compound, space group, functional, result
Ruddlesden-Popper distrontium titanate, I4/mmm, DFT-HSE06, volume of the unit cell (14 atoms) 189.0 Å³
PbGe11O16, C222, MACE-MPA-0 (machine-learned potential), volume of the unit cell 807.0 Å³; number of formula units Z 2; volume per atom 14.41 Å³
RuMoSr2O6, I4/m, DFT-PBE, volume of the unit cell (20 atoms) 250.0 Å³
RbTeF7, R3m, DFT-PBE, "volume of the unit cell (hexagonal axes, 27 atoms) 771.9 Å³"